First-principles data

[LDA] ordered In0.5Ga0.5Sb in P3m1: unit cell volume = 121.6 Å³, number of atoms in the cell = 4, volume per atom = 30.41 Å³
[PET-OMAD-S (machine-learned potential)] ordered Sn0.2Si0.8C in Cm: unit cell volume = 226.1 Å³, number of atoms in the cell = 20, volume per atom = 11.30 Å³
[LDA] GaBP2 in P-6m2: unit cell volume (Z = 1) = 79.74 Å³
[r2SCAN+rVV10] NaLi3MoO5 in Cc: unit cell volume (Z = 4) = 401.2 Å³, volume per atom = 10.03 Å³
[PBEsol] HfZr2VO8 in Amm2: unit cell volume = 253.7 Å³, number of formula units Z = 2
[r²SCAN] ZrTiCSe in P-6m2: unit cell volume = 119.8 Å³, number of atoms in the cell = 8
[r²SCAN] Ag2TaAsO6 in P-1: unit cell volume (Z = 2) = 289.0 Å³, volume per atom = 14.45 Å³
[rVV10] Pd3TeS4Se in R3: unit cell volume (hexagonal axes, Z = 3) = 537.9 Å³, volume per atom = 19.92 Å³
[r²SCAN] Nd3N2 in P-3m1: unit cell volume = 107.7 Å³, number of formula units Z = 1
[PET-OMAD-S (machine-learned potential)] FeSi-type PdGa: unit cell volume = 116.1 Å³, number of formula units Z = 4, volume per atom = 14.51 Å³
[r²SCAN] Fe6AlSn in P4/mmm: unit cell volume = 103.8 Å³, number of formula units Z = 1, volume per atom = 12.98 Å³
[PET-OMat-S (machine-learned potential)] Ca3Ga2O6 in I4/mmm: unit cell volume = 279.3 Å³, number of formula units Z = 2, volume per atom = 12.70 Å³
[PBEsol] diaspore (HAlO2) in Pnma: unit cell volume = 116.8 Å³, number of atoms in the cell = 16
[r²SCAN] Zn4HfN4 in I213: unit cell volume (72 atoms) = 901.4 Å³
[PET-MAD-S 1.6 (machine-learned potential)] MgCd2Te2S in Imm2: unit cell volume (Z = 2) = 369.1 Å³
[r²SCAN] IrIn2 in Fddd: unit cell volume (Z = 16) = 959.0 Å³
[HSE06] Zn6SnO8 in Fm-3m: unit cell volume = 646.8 Å³, number of atoms in the cell = 60
[PET-OMat-S (machine-learned potential)] Mn7Co in Pmmm: unit cell volume (8 atoms) = 88.91 Å³
[PBE+D3(BJ)] As2S3 (arsenic trisulfide) in C2/m: unit cell volume (20 atoms) = 407.7 Å³, volume per atom = 20.38 Å³
[MACE-MPA-0 (machine-learned potential)] Ca2SrIrO6 in Fm-3m: unit cell volume = 606.7 Å³, number of atoms in the cell = 40
[r²SCAN] ZnInGaSnN4 in Pm: unit cell volume = 108.2 Å³, number of formula units Z = 1
[rev-vdW-DF2] ScOCl (scandium oxychloride) in P4/nmm: unit cell volume = 96.72 Å³, number of formula units Z = 2
[MACE-MPA-0 (machine-learned potential)] Ni5Au7AgSn3 in Amm2: unit cell volume = 535.3 Å³, number of atoms in the cell = 32
[r2SCAN+rVV10] Si2TeS3 in P2_1: unit cell volume = 314.0 Å³, number of formula units Z = 2